1. HfV2 (P63/mmc): r2SCAN meta-GGA (remark: the magnetic order is undecided) net magnetic moment 0.00 μB/formula unit
2. tetragonal AuTh$_{2}$N$_{2}$ (I4/mmm): r2SCAN meta-GGA total magnetic moment 0.00 μB per formula unit
3. KMoOsO6 (P312): HSE06 hybrid DFT (remark: another spin order may be lower) total magnetic moment 3.00 μB/formula unit
4. tetragonal MnIr$_{4}$CuGe$_{2}$ (P4/mmm): DFT (PBEsol) (remark: not the ground state; doubtful) total spin moment 0.00 μB/formula unit
5. inverse spinel nickel ferrite (Imma): r2SCAN meta-GGA total spin moment 2.00 μB/formula unit
6. MnSbF8 (Cmmm): r²SCAN+U+rVV10 total moment μ$_{tot}$ 0.00 μB per formula unit
7. tetragonal Y$_{2}$Pd$_{2}$In (P4/mbm): r2SCAN meta-GGA magnetic moment 0.00 μB per formula unit
8. Nb3Fe (Pm-3n): DFT (PBE) total spin moment per formula unit 0.00 μB
9. tetragonal cadmium silicon phosphide (P-4m2): r²SCAN+rVV10 magnetic moment 0.00 μB per formula unit
10. tetragonal Nb$_{2}$VCN$_{2}$ (I4mm): MS2 (remark: another spin order may be lower) magnetic moment 1.82 μB/formula unit
11. monoclinic Co$_{2}$Ni$_{3}$Cu$_{2}$ (Cm): v2-sregTM (remark: another spin order may be lower) net moment 5.10 μB/formula unit
12. trigonal ditantalum nitride (P-31m): r2SCAN meta-GGA total spin moment per formula unit 0.00 μB
13. tetragonal CoIr (I4$_{1}$/amd): r2SCAN meta-GGA magnetic moment 1.87 μB/formula unit
14. normal spinel magnesium aluminate: DFT-LDA total moment μ$_{tot}$ 0.00 μB per formula unit
15. cubic V$_{7}$Pt (Im-3m): r2SCAN meta-GGA total magnetic moment 0.00 μB/formula unit
16. tetragonal VTaO$_{4}$ (I-4m2): DFT (PBEsol) (remark: other calculations of this phase find no net moment) total spin moment 1.92 μB per formula unit
17. Lu3Co2Ir5B2 (Cm): r2SCAN meta-GGA net moment per formula unit 3.67 μB
18. Fe2GeO4 (Fd-3m): BLYP total magnetic moment per formula unit 8.00 μB
19. tetragonal PrZn$_{3}$MnN$_{4}$ (I4/m): r2SCAN meta-GGA (remark: 4f moments left out) total magnetic moment per formula unit 3.97 μB
20. monoclinic Gd$_{3}$Ni$_{2}$TaO$_{9}$ (P2$_{1}$/c): r²SCAN+U (remark: the magnetic order is undecided) net magnetic moment 0.00 μB per formula unit
21. tetragonal germanium disulfide (I-42d): rev-vdW-DF2 total magnetic moment 0.00 μB per formula unit
22. tetragonal ZrPSe (P4/nmm): r2SCAN meta-GGA net moment 0.00 μB/formula unit
23. GdZnSi (P63/mmc): DFT (PBE) net magnetic moment 7.3 μB per formula unit
24. orthorhombic La$_{2}$NiGa (Amm2): r2SCAN meta-GGA total magnetic moment per formula unit 0.00 μB